DFT results

crystal	space group	system	functional	remark	result	experimental value
MnCoPd6	P4/mmm	-	DFT (r2SCAN)	-	formation energy per atom -0.18 eV atom⁻¹	-
Fe5Ni6Ge	Immm	-	PET-OMat-S (machine-learned potential)	-	min. optical phonon freq. at Γ (imag. as negative) 119.2 cm-1	-
BiIn3S4	Cc	S antisite on the Bi site	r2SCAN+rVV10 with HSE06 band edges	-	(−1/+1) CTL above the VBM 0.98 eV; (−1/+1) CTL below the CBM 0.22 eV	-
Sr2Mg2Au2Si3Ge	C2	-	DFT (r2SCAN)	-	mean separation ⟨d⟩ between silicon and its 5 closest neighbors 2.595 Å; mean separation ⟨d⟩ between germanium and its 5 closest neighbors 2.673 Å	-
BaSr2CaSb2O	I4mm	free carriers (electrons)	r2SCAN with spin–orbit coupling	-	Seebeck coefficient (1e+18 cm⁻³ doping, 600 K) -440 μV K⁻¹; Seebeck coefficient (1e+19 cm⁻³ doping, 600 K) -248 μV K⁻¹; Seebeck coefficient (1e+20 cm⁻³ doping, 600 K) -95 μV K⁻¹	-
CaBi2O5(021)	Cmcm	terminated by a half-occupied layer of O, with Ca beneath	DFT (r2SCAN)	-	mean of the two principal surface stresses (tension positive) 0.4 N/m	-
TbAuGe	P63mc	-	DFT (r2SCAN)	-	small-sphere absorption in water over the 400–700 nm range 12 μm²/μm³; small-sphere absorption in water over the 700–1350 nm range 1.8 μm²/μm³	-
MgCo6AsP3(011)	Amm2	Co-terminated, with AsP beneath	DFT (r2SCAN)	-	work function 4.68 eV	-
MgRh2Bi	P4/mmm	-	DFT (r2SCAN)	-	electric field gradient (EFG) V_zz at magnesium nuclei -1.71 ×10²¹ V/m²; Mg-site field-gradient asymmetry parameter 0.00; Mg quadrupolar coupling magnitude 8.25 MHz; highest NQR transition frequency for Mg 2.47 MHz; electric field gradient (EFG) V_zz at rhodium nuclei -5.77 ×10²¹ V/m²; Rh-site field-gradient asymmetry parameter 0.45	-
Bi2O3 (bismuth oxide)	R3	-	DFT (r2SCAN)	-	calculated density 8.58 g/cm³; cohesive energy 3.86 eV atom⁻¹	Bi2O3 (P21/c): cohesive energy = 1735.6 kJ/mol (298 K, standard enthalpy of atomisation); Bi2O3 (α (bismite), P21/c): density = 9.371 g/cm³ (298 K, X-ray density)
K3Cr(OH)6	R-3c	-	r2SCAN+U	-	electric field gradient (EFG) V_zz at hydrogen nuclei 4.60 ×10²¹ V/m²; H-site field-gradient asymmetry parameter 0.02; H quadrupolar coupling magnitude 0.318 MHz; highest NQR transition frequency for H 0.240 MHz	-
ordered Sc3.5In1.5N	Cmmm	-	DFT (r2SCAN)	-	stiffness matrix element C44 71.9 GPa; stiffness matrix element C55 83.9 GPa; stiffness matrix element C66 54.0 GPa	-
TiW7	Im-3m	-	DFT (r2SCAN)	-	stiffness matrix element C11 504 GPa; stiffness matrix element C12 190 GPa; stiffness matrix element C44 119 GPa	-
post-perovskite calcium ruthenium trioxide	-	-	DFT (r2SCAN)	without LO-TO splitting	highest optical phonon frequency at Γ 646 cm-1	-
Zr3Cu3Zn8	Immm	-	DFT (r2SCAN)	-	zirconium 4d density of states at the Fermi energy per eV per zirconium atom 1.17; copper 3d density of states at the Fermi energy per eV per copper atom 0.12; zinc 3d density of states at the Fermi energy per eV per zinc atom 0.013	-
Li3Sr2C6O6N6F	P63/m	-	DFT (r2SCAN)	-	electron effective mass in the ab plane 23 m_e; electron effective mass m_e* along the c direction 1.9 m_e	-